rMS-RPBEl gives ordered Sc0.5In0.5ZrN2 in Cmmm a volume of the conventional unit cell (16 atoms) of 195.4 Å³.
r²SCAN predicts that Ga2RhRuLa in I-4m2 has a volume of the conventional unit cell of 187.9 Å³ and a number of formula units Z of 2.
r²SCAN gives SnAu4 in I4/m a volume of the conventional unit cell of 186.1 Å³ and a number of atoms in the cell of 10.
r²SCAN+rVV10 predicts that HoNa3Cl6 in P21/c has a unit cell volume of 482.4 Å³ and a number of atoms in the cell of 20.